Computed values

- KLiTa2O6 (Fm-3m): r²SCAN cell volume (40 atoms) 497.2 Å³, volume per atom 12.43 Å³
- PdSbSe (P2₁3): r²SCAN cell volume 260.8 Å³, number of formula units Z 4
- Sc₆C₅N (C2/m): DFT-LDA cell volume (24 atoms) 285.1 Å³, volume per atom 11.88 Å³
- Hf₄Zr₂C₃O₂ (C2): HSE cell volume 293.1 Å³, number of atoms in the cell 22
- PbSbO2Br (P21/m): SevenNet-0+D3(BJ) (machine-learned potential) cell volume (10 atoms) 219.2 Å³
- KBaP (P-62m): r²SCAN cell volume 295.8 Å³, number of formula units Z 3, volume per atom 32.87 Å³
- KSrCaNF₂ (P2₁/m): r²SCAN cell volume 211.2 Å³, number of formula units Z 2
- Sr₃P₄ (Fdd2): r2SCAN+rVV10 cell volume 1441 Å³, number of formula units Z 8
- zincblende SnGe: GGA-PBEsol cell volume 228.1 Å³, number of atoms in the cell 8
- Yb₆Cu₂₂Zn (Immm): r²SCAN cell volume 871.7 Å³, number of atoms in the cell 58
- Li₂PbO₃ (C2/c): r²SCAN cell volume (Z = 8) 521.3 Å³
- α-BiB₃O₆ (C2): r²SCAN cell volume (Z = 2) 227.2 Å³